r2SCAN+rVV10 gives YAuP$_2$ in I-4m2 a unit-cell volume of 157.6 Å³ and a number of atoms in the cell of 8.
PBEsol predicts that Sc$_2$InYN$_4$ in C2/m has a cell volume V (16 atoms) of 197.1 Å³.
EAM (force field) predicts that Fe$_3$Co$_2$Pd in Cmmm (remark: doubtful: it relaxed to a cell whose proportions differ from the given one's by over 8%) has a conventional cell volume (12 atoms) of 143.3 Å³ and a volume per atom of 11.94 Å³.
PBE gives CsTaB$_2$O$_6$ in Pmn2$_1$ a unit cell volume (20 atoms) of 301.4 Å³.
r2SCAN gives TiWC$_2$ in R-3m a cell volume V (hexagonal axes, Z = 3) of 122.3 Å³ and a volume per atom of 10.19 Å³.
PET-OMAD-S (machine-learned potential) predicts that CaVGe$_3$ in P6$_3$/mmc has a cell volume (10 atoms) of 181.5 Å³ and a volume per atom of 18.15 Å³.
PBE predicts that Na$_2$P$_2$Te$_3$S$_3$ in Cm has a unit-cell volume of 611.1 Å³, a number of atoms in the cell of 20 and a volume per atom of 30.55 Å³.
PBEsol gives MgCoGa$_2$ in P2$_1$/c a unit cell volume (16 atoms) of 236.2 Å³.
PBE gives SiGe in Pmm2 a unit cell volume of 176.7 Å³, a number of formula units Z of 4 and a volume per atom of 22.09 Å³.
SevenNet-0 (machine-learned potential) predicts that Au$_2$CdGeSe$_2$Te$_2$ in Fmm2 has a unit cell volume of 957.0 Å³, a number of atoms in the cell of 32 and a volume per atom of 29.91 Å³.
PBEsol gives Pd$_6$CoIn$_2$ in C2/m a volume of the unit cell of 275.3 Å³, a number of formula units Z of 2 and a volume per atom of 15.29 Å³.
r2SCAN gives RbCuWS$_4$ in I-4 a cell volume V (Z = 2) of 365.4 Å³.
MACE-MPA-0 (machine-learned potential) gives CuAl$_5$ in P4/mmm a cell volume V of 93.04 Å³, a number of formula units Z of 1 and a volume per atom of 15.51 Å³.
HSE06 predicts that CsCo$_2$O$_4$ in I-4 has a unit cell volume of 271.2 Å³ and a number of formula units Z of 2.
HISS predicts that Rb$_2$AgRhH$_6$ in P-3m1 has a cell volume (Z = 1) of 166.5 Å³.
r2SCAN+rVV10 predicts that TaW$_2$Se$_4$Te$_2$ in P3m1 has a unit cell volume (Z = 1) of 208.9 Å³.
r2SCAN predicts that Ta$_5$Mo$_4$B$_2$ in Cmmm has a cell volume (Z = 2) of 321.6 Å³ and a volume per atom of 14.62 Å³.
r2SCAN gives SrVSbO$_6$ in P312 a unit cell volume of 123.2 Å³ and a number of formula units Z of 1.
vdW-DF-cx gives orthorhombic NiGe a unit-cell volume of 108.2 Å³ and a number of formula units Z of 4.
PET-OMat-S (machine-learned potential) gives AlGa$_3$P$_3$As in Cm a unit cell volume of 344.5 Å³, a number of atoms in the cell of 16 and a volume per atom of 21.53 Å³.
MACE-MPA-0 (machine-learned potential) gives β-Na$_3$SbS$_4$ a unit cell volume of 384.7 Å³ and a number of formula units Z of 2.
SevenNet-0 (machine-learned potential) gives KPO$_3$ in R3m a cell volume (hexagonal axes, 15 atoms) of 279.4 Å³.
PBE+D3(BJ) predicts that Sb$_8$Se$_5$S$_7$ in Pm has a volume of the conventional unit cell of 493.9 Å³ and a number of formula units Z of 1.
r2SCAN+rVV10 predicts that K2Cu2ThTe4 in C2/m has a unit cell volume of 548.6 Å³ and a number of formula units Z of 2.
r2SCAN+D3(BJ) gives Bi3Sb3S2Te7 in P1 a unit cell volume of 484.9 Å³, a number of atoms in the cell of 15 and a volume per atom of 32.33 Å³.
r2SCAN+U predicts that Sr3LaCr2O8 in Amm2 has a cell volume V of 366.0 Å³ and a number of atoms in the cell of 28.
PET-OMat-S+D3(BJ) (machine-learned potential) predicts that TeO$_3$ in Pnnm has a cell volume of 192.7 Å³ and a number of atoms in the cell of 16.
r2SCAN gives KCuNb$_2$O$_6$ in R32 a volume of the unit cell (hexagonal axes, Z = 3) of 356.7 Å³.
r2SCAN predicts that MnPt2Cu5 in Pbam has a cell volume of 205.8 Å³ and a number of formula units Z of 2.
r2SCAN predicts that Mg$_2$Pt in I4/mmm has a unit cell volume of 103.7 Å³ and a number of atoms in the cell of 6.
r2SCAN+rVV10 gives ZrMoSe$_2$Te$_2$ in P-3m1 a volume of the conventional unit cell of 149.5 Å³, a number of atoms in the cell of 6 and a volume per atom of 24.92 Å³.
r2SCAN gives Zr$_4$NbNi$_4$P$_4$ in I4/m a cell volume V (26 atoms) of 376.7 Å³.